1. MgMo3Co4Ge4 (space group P-43m): r²SCAN+rVV10 shear modulus G 99 GPa, E-modulus 253 GPa
2. Ti3MoZn2 (space group Cmmm): r2SCAN shear modulus G 53.2 GPa, E-modulus 141 GPa, Poisson ratio 0.33, ρ 6.61 g/cm^3, K 135 GPa, A_U 0.57
3. MnNiAu (space group Cmcm): r2SCAN shear modulus G 61.1 GPa, E-modulus 161 GPa, Poisson ratio 0.32, ρ 12.2 g/cm^3, K 147 GPa, A_U 0.56
4. LaPd2P2 (space group P4/nmm): r2SCAN shear modulus G 52.3 GPa, E-modulus 139 GPa, Poisson ratio 0.32, ρ 7.62 g/cm^3, K 131 GPa, A_U 0.15
5. ZrTiMoIr (space group F-43m): r2SCAN shear modulus G 84.4 GPa, E-modulus 222 GPa, Poisson ratio 0.32, ρ 10.8 g/cm^3, K 201 GPa, A_U 0.33
6. Co5Ga3 (space group Cmmm): r2SCAN shear modulus G 90.0 GPa, E-modulus 234 GPa, Poisson ratio 0.30, ρ 9.03 g/cm^3, K 192 GPa, A_U 1.1
7. MnIn2TeO8 (space group Cmmm): r²SCAN+U shear modulus G 81.7 GPa, E-modulus 213 GPa, Poisson ratio 0.30, ρ 6.37 g/cm^3, K 169 GPa, A_U 2.7
8. LuFe4Al8 (space group I4/mmm): r2SCAN shear modulus G 90.8 GPa, E-modulus 218 GPa, Poisson ratio 0.20, ρ 5.46 g/cm^3, K 122 GPa, A_U 0.28